Computed values

PET-MAD-S 1.6 (machine-learned potential) gives a neutral Rh vacancy in Ca2Rh3As (calcium rhodium arsenide) in #166 (24-atom cell, μi = μi(pure element)) a ΔEf of 1.19 eV.
r2SCAN predicts that a neutral Al vacancy in YScZnAl intermetallic in #216 (μ_Al at the Al-rich limit) has a ΔEf of 1.85 eV.